crystal	space group	system	functional	result
F	Cmce	at 2 GPa	PBEsol+D3(BJ)	lowest zone-center optical phonon frequency (negative if imaginary) 91.41 1/cm
BaGa2B2O7	R32	-	PBEsol	lowest zone-center optical phonon frequency (negative if imaginary) -72.09 1/cm; average electronic part of the relative permittivity 2.731; polarization-averaged long-wavelength refractive index 1.653; extraordinary minus ordinary refractive index -0.043